formula & observed & method & S$_{vib}$ (298 K, PBEsol) [J/(mol K)] \\
\hline
face-centered cubic Au & standard entropy 11.32 cal/(mol K) (298.16 K, calorimetry) & PBEsol, harmonic & 48.2 \\